Calculated properties

At the vdW-DF2 level, LaYSbO₂ [#107] shows a unit cell volume of 229.4 Å³, a number of formula units Z of 2 and a volume per atom of 22.94 Å³.
According to MACE-MPA-0 (machine-learned potential), CsS₂O₆ [#166] has a unit cell volume (hexagonal axes, 54 atoms) of 628.2 Å³.
According to vdW-DF2, SrCa₂TeN₄ [#31] has a unit cell volume (Z = 2) of 319.7 Å³.
At the r2SCAN level, SrLaScO₄ [#36] shows a unit cell volume of 413.0 Å³ and a number of atoms in the cell of 28.
At the PBEsol level, CaCuPtGe₂ [#119] shows a unit cell volume of 178.3 Å³ and a number of atoms in the cell of 10.
At the rVV10 level, C₃₀H₁₈ [#14] shows a unit cell volume (Z = 2) of 877.2 Å³ and a volume per atom of 9.138 Å³.
According to RPBE, wurtzite InAs [#186] has a unit cell volume (Z = 2) of 124.3 Å³.
At the r2SCAN+D3(BJ) level, SnGeS₂Se₂ [#8] shows a unit cell volume of 274.9 Å³ and a number of formula units Z of 2.
According to r2SCAN, CaPt₁₀Cu₁₈Zn₃ [#123] has a unit cell volume (32 atoms) of 426.6 Å³ and a volume per atom of 13.33 Å³.
According to PBEsol, GaB3SbN3 [R3m] has a unit cell volume (hexagonal axes, 24 atoms) of 354.3 Å³.
At the r2SCAN level, Na₂GaAlO₄ [#82] shows a unit cell volume of 199.7 Å³, a number of atoms in the cell of 16 and a volume per atom of 12.48 Å³.
According to SevenNet-0 (machine-learned potential), Lu₃InS₄ [#221] has a unit cell volume (Z = 1) of 163.8 Å³.
According to HSE06, KCuHfS₃ [#63] has a unit cell volume of 518.6 Å³, a number of atoms in the cell of 24 and a volume per atom of 21.61 Å³.
At the HSE06 level, Rb₂LiZrOF₅ [#107] shows a unit cell volume of 313.9 Å³ and a number of atoms in the cell of 20.
According to optB88-vdW, SrYPb4 [I-4m2] (remark: doubtful: it relaxed to a cell whose proportions differ from the given one's by over 8%) has a unit cell volume (12 atoms) of 422.3 Å³ and a volume per atom of 35.19 Å³.
According to MACE-MPA-0 (machine-learned potential), SrCuZnGe₂ [#129] has a unit cell volume (10 atoms) of 201.4 Å³.
According to r2SCAN+rVV10, Zn₂SiO₄ [#148] has a unit cell volume (hexagonal axes, Z = 18) of 1551 Å³ and a volume per atom of 12.31 Å³.
According to PBEsol, Fe3ZnC [Pm-3m] has a unit cell volume of 51.76 Å³ and a number of formula units Z of 1.
At the PBE+U level, Na2MnInF7 [Ima2] shows a unit cell volume of 661.8 Å³, a number of atoms in the cell of 44 and a volume per atom of 15.04 Å³.
At the r2SCAN level, BaSO₄ [#141] shows a unit cell volume (Z = 4) of 388.1 Å³.
At the r2SCAN level, MgHfIr₂ [#225] shows a unit cell volume of 255.7 Å³ and a number of atoms in the cell of 16.
At the HSE06+D3(BJ) level, ordered Zr₀.₅Ti₀.₅Te₂ [#10] shows a unit cell volume of 156.5 Å³ and a number of atoms in the cell of 6.
At the r2SCAN level, RbZn₂Sb₂ [#139] shows a unit cell volume of 289.6 Å³, a number of atoms in the cell of 10 and a volume per atom of 28.96 Å³.
According to r2SCAN, BaAg₇Al [#44] has a unit cell volume of 401.8 Å³ and a number of atoms in the cell of 18.